First-principles data

[r2SCAN] BaSrPdAg in Amm2: total e–ph coupling constant = 0.19, proportion of the total e-ph coupling strength λ carried by the three lowest-lying branches = 40 %, superconducting Tc = 0.00 K, anisotropic superconducting transition temperature = 0.00 K, γ (with electron-phonon mass enhancement) = 5.0 mJ/(K² mol of formula units), N(EF) for both spins = 0.44 per eV per atom
[PBEsol with spin–orbit coupling] MgPdSn in F-43m, No. 216: total e–ph coupling constant = 0.32, proportion of the total e-ph coupling strength λ carried by the three lowest-lying branches = 56 %, superconducting Tc = 0.00 K, anisotropic superconducting transition temperature = 0.00 K, γ (with electron-phonon mass enhancement) = 4.0 mJ/(K² mol of formula units), N(EF) for both spins = 0.43 per eV per atom
[PBEsol with spin–orbit coupling] Y2Au3GaAl4 in P-4m2, No. 115: total e–ph coupling constant = 0.42, proportion of the total e-ph coupling strength λ carried by the three lowest-lying branches = 28 %, superconducting Tc = 0.29 K, anisotropic superconducting transition temperature = 0.32 K, McMillan Tc = 0.36 K, critical temperature Tc estimated with the Allen–Dynes equation = 0.37 K
[PBEsol with spin–orbit coupling] SrPtIn2 in Cmcm, No. 63: total e–ph coupling constant = 0.31, proportion of the total e-ph coupling strength λ carried by the three lowest-lying branches = 25 %, superconducting Tc = 0.00 K, anisotropic superconducting transition temperature = 0.00 K, γ (with electron-phonon mass enhancement) = 5.3 mJ/(K² mol of formula units), N(EF) for both spins = 0.43 per eV per atom
[r2SCAN] Li2AgSn in F-43m, No. 216: total e–ph coupling constant = 0.36, proportion of the total e-ph coupling strength λ carried by the three lowest-lying branches = 43 %, superconducting Tc = 0.00 K, anisotropic superconducting transition temperature = 0.00 K, γ (with electron-phonon mass enhancement) = 3.3 mJ/(K² mol of formula units), N(EF) for both spins = 0.26 per eV per atom
[r2SCAN] Zr3Rh2PdZn3 in P-62m, No. 189: total e–ph coupling constant = 0.69, proportion of the total e-ph coupling strength λ carried by the three lowest-lying branches = 27 %, superconducting Tc = 3.4 K, anisotropic superconducting transition temperature = 3.6 K, McMillan Tc = 3.7 K, critical temperature Tc estimated with the Allen–Dynes equation = 3.8 K
[r2SCAN] La5AsTe4 in I4/mmm, No. 139: total e–ph coupling constant = 0.37, proportion of the total e-ph coupling strength λ carried by the three lowest-lying branches = 19 %, superconducting Tc = 0.00 K, anisotropic superconducting transition temperature = 0.12 K, γ (with electron-phonon mass enhancement) = 18 mJ/(K² mol of formula units), N(EF) for both spins = 0.57 per eV per atom
[PBEsol with spin–orbit coupling] Ag2Au3 in I4/mmm: total e–ph coupling constant = 0.16, proportion of the total e-ph coupling strength λ carried by the three lowest-lying branches = 30 %, superconducting Tc = 0.00 K, anisotropic superconducting transition temperature = 0.00 K, γ (with electron-phonon mass enhancement) = 3.9 mJ/(K² mol of formula units), N(EF) for both spins = 0.28 per eV per atom